Calculated properties

Ag2Cs3Br2Cl3 (I4/mmm) | r2SCAN+rVV10 shifted to the HSE06 gap | refractive index at long wavelengths: 1.73 | electronic permittivity: 2.99 | refractive index at 589 nm: 1.76 | birefringence at long wavelengths: 0.021 | birefringence at 589 nm: 0.028 | Abbe number: 30
HfSi(001)/BaMg2P2(0001) interface | r2SCAN+rVV10 (remark: this method failed a lab check: work of separation) | work of separation: 1.45 J/m²